Computed values

compound  symmetry  functional  remark  result
Ga2NAs  P3m1  revPBE+D3(BJ)  -  cell volume 67.73 Å³; number of formula units Z 1
RbScZnBr4Cl2  C2  DFT (r2SCAN)  -  cell volume 587.8 Å³; number of formula units Z 2; volume per atom 32.66 Å³
Mo6SnPt  Pm-3  PET-OMAD-S (machine-learned potential)  -  cell volume 125.4 Å³; number of formula units Z 1
ordered Ga0.75Al0.25Sb0.25As0.75  P3m1  hybrid DFT (HSE06)  -  cell volume (8 atoms) 195.1 Å³; volume per atom 24.39 Å³
TiMoCo  Ima2  DFT (PBEsol)  -  cell volume 164.6 Å³; number of atoms in the cell 12
Ni6Sn2BiSb  Pmm2  MACE-MPA-0 (machine-learned potential)  -  cell volume 163.2 Å³; number of atoms in the cell 10
CaLa3Ru  Pmmm  DFT (r2SCAN)  -  cell volume (5 atoms) 185.0 Å³
NaSmCoWO6  P2_1  r²SCAN+U  -  cell volume (20 atoms) 235.0 Å³; volume per atom 11.75 Å³
Mn3InC  R-3m  DFT (PBE)  -  cell volume (hexagonal axes) 182.8 Å³; number of atoms in the cell 15
YZr3Al8  P3m1  r²SCAN+D3(BJ)  -  cell volume 215.0 Å³; number of formula units Z 1; volume per atom 17.92 Å³
B2 RhIn  -  DFT (PBEsol)  -  cell volume (Z = 1) 32.47 Å³
VMnCo4Ga2  R-3m  DFT (r2SCAN)  -  cell volume (hexagonal axes) 562.6 Å³; number of atoms in the cell 48
niningerite (magnesium sulfide)  -  optB88-vdW  -  cell volume 144.0 Å³; number of atoms in the cell 8
CaPb2Br5Cl  Cm  rVV10  -  cell volume 591.4 Å³; number of formula units Z 2; volume per atom 32.86 Å³
CsBiGeS4  P2_1/c  BLYP  -  cell volume (Z = 4) 992.3 Å³
FeO2I  C2/m  DFT (PBEsol)  -  cell volume 111.1 Å³; number of atoms in the cell 8
Ca7Ce8CrRe8H48  F-43m  DFT (r2SCAN)  -  cell volume 3131 Å³; number of atoms in the cell 288
YTiRuAg  P4mm  vdW-DF2  -  cell volume (4 atoms) 80.81 Å³
CNSeCl  Pnma  r²SCAN+D4  -  cell volume 355.4 Å³; number of formula units Z 4
ordered Hg0.5Zn0.5BeSe2  I-42m  r²SCAN+rVV10  -  cell volume 335.7 Å³; number of atoms in the cell 16
TaTi2C2  P6_3/mmc  MACE-MPA-0 (machine-learned potential)  -  cell volume 127.7 Å³; number of formula units Z 2; volume per atom 12.77 Å³
HfTi2S5Se  P3m1  DFT (LDA)  -  cell volume (Z = 1) 169.5 Å³
CsPb2GaO6  C2/m  r²SCAN+rVV10  -  cell volume 382.2 Å³; number of formula units Z 2
CaRuAs  P4/nmm  r²SCAN+D3(BJ)  -  cell volume 116.6 Å³; number of atoms in the cell 6
HfTi3Si4  Pmmm  PET-OMat-S (machine-learned potential)  -  cell volume 123.7 Å³; number of formula units Z 1
Li2NbOsSe6  R3  SevenNet-0 (machine-learned potential)  -  cell volume (hexagonal axes, 30 atoms) 626.7 Å³
Sr2ZrPbO6  Fm-3m  DFT (PBEsol)  -  cell volume 582.4 Å³; number of formula units Z 4
Y17Zr6MoO36  P1  DFT (r2SCAN)  -  cell volume 864.6 Å³; number of formula units Z 1; volume per atom 14.41 Å³
FeNiB2  Amm2  PET-OMat-S (machine-learned potential)  -  cell volume 63.61 Å³; number of atoms in the cell 8; volume per atom 7.952 Å³
La2Co2Al  Immm  MACE-MPA-0 (machine-learned potential)  doubtful: it relaxed to a cell whose proportions differ from the given one's by over 8%  cell volume 205.9 Å³; number of atoms in the cell 10; volume per atom 20.59 Å³
ScGaO3  R32  SevenNet-l3i5 (machine-learned potential)  -  cell volume (hexagonal axes) 330.5 Å³; number of atoms in the cell 30; volume per atom 11.02 Å³
ordered LiIn0.5Al0.5Se1.5S0.5  P1  MACE-MPA-0 (machine-learned potential)  -  cell volume (8 atoms) 194.8 Å³